Computed values

Compound; Symmetry; Case; Method; Result
PuTlKBr6; P-31c, trigonal; -; r²SCAN+rVV10; magnetic moment 0.4 μB/atom
SrLa2Al2Ge4; Cm; -; PBEsol; volume 23 Å³/atom
NaTlTe2; P-4m2; on the lattice of NaInTe2; HSE12s; calculated smallest direct gap 0.775 eV
CuPtCaSi2; I-4m2, tetragonal; -; r2SCAN; calculated band gap 0.0 eV